DFT results

* NiAs-type PtSn [No. 194]: DFT-PBEsol conventional cell volume (4 atoms) 80.16 Å³
* Sc2PdCu [No. 225]: DFT-r2SCAN cell volume (16 atoms) 279.4 Å³, volume per atom 17.46 Å³
* ScAg2In [Fm-3m]: PET-OMAD-S (machine-learned potential) unit-cell volume 297.5 Å³, number of atoms in the cell 16
* SrAu2Sn2 [No. 11]: DFT-r2SCAN volume of the conventional unit cell (10 atoms) 251.7 Å³
* Ni4NbV3 [No. 139]: DFT-r2SCAN unit cell volume (Z = 2) 195.6 Å³, volume per atom 12.23 Å³
* Ta2Nb3C2N3 [No. 38]: DFT-r2SCAN cell volume V (20 atoms) 221.9 Å³
* PtAuTe3 [No. 11]: r2SCAN+rVV10 unit cell volume (10 atoms) 272.0 Å³, volume per atom 27.20 Å³
* cubic sodium magnesium fluoride: SevenNet-l3i5 (machine-learned potential) volume of the unit cell 61.77 Å³, number of formula units Z 1
* Cr3Pt [No. 194]: rVV10 cell volume (Z = 2) 104.4 Å³
* Sr2Sb2O5 [No. 12]: DFT-PBEsol volume of the unit cell 313.3 Å³, number of atoms in the cell 18
* silver(I) telluride [No. 139]: r2SCAN+rVV10 volume of the conventional unit cell 146.8 Å³, number of formula units Z 2
* CrMoO6 [No. 123]: PET-OMat-S (machine-learned potential) unit cell volume 107.5 Å³, number of atoms in the cell 8
* Hf3Sn [Cmcm]: r2SCAN+rVV10 cell volume (Z = 4) 339.4 Å³, volume per atom 21.21 Å³
* Pt6AgAu3Cu4 [No. 1]: DFT-PBEsol volume of the unit cell 204.1 Å³, number of atoms in the cell 14, volume per atom 14.58 Å³
* ZnTi8Sn7F48 [No. 225]: PBE0 conventional cell volume (256 atoms) 4828 Å³
* Ta2Pd3Au4 [No. 12]: DFT-r2SCAN volume of the conventional unit cell (Z = 2) 293.7 Å³
* CuBe2GaS4 [I-4]: DFT-r2SCAN conventional cell volume 261.4 Å³, number of atoms in the cell 16
* AuInTe2 [I-42m]: DFT-HSE06 unit cell volume (Z = 4) 568.6 Å³
* ZrHfSe2Te2 [No. 10]: r2SCAN+rVV10 volume of the conventional unit cell (6 atoms) 170.6 Å³
* Ba2Bi3 [No. 71]: MACE-MPA-0 (machine-learned potential) cell volume (Z = 2) 396.9 Å³
* TiAu2Al [No. 123]: SevenNet-l3i5 (machine-learned potential) (remark: doubtful: it relaxed to a cell whose proportions differ from the given one's by over 8%) volume of the unit cell (Z = 1) 67.78 Å³
* Ce3In [No. 221]: DFT-PBEsol cell volume V (Z = 1) 103.5 Å³
* LaIr2Ga3 [P6/mmm]: DFT-r2SCAN unit cell volume (6 atoms) 108.4 Å³
* BaPdSi3 [No. 107]: DFT-r2SCAN cell volume (10 atoms) 199.5 Å³, volume per atom 19.95 Å³
* TaNb6 [I4/mmm]: DFT-r2SCAN cell volume V (Z = 2) 252.3 Å³
* Mg2Mn3O5 [No. 12]: PBE+U volume of the unit cell (Z = 2) 213.2 Å³
* KNaZn3O4 [No. 8]: DFT-r2SCAN unit-cell volume 240.4 Å³, number of formula units Z 2
* Sr2Ag [No. 12]: DFT-PBEsol unit-cell volume 451.2 Å³, number of atoms in the cell 12
* GaAl2N2As [P3m1]: DFT-PBE cell volume 87.56 Å³, number of atoms in the cell 6
* LiCu3 [Pm-3m]: HSEsol volume of the unit cell (Z = 1) 46.64 Å³
* LiLa4CoO8 [No. 65]: r2SCAN+U volume of the conventional unit cell 364.8 Å³, number of atoms in the cell 28
* ScInN2 [No. 10]: PET-MAD-S 1.6 (machine-learned potential) volume of the conventional unit cell (12 atoms) 143.1 Å³, volume per atom 11.93 Å³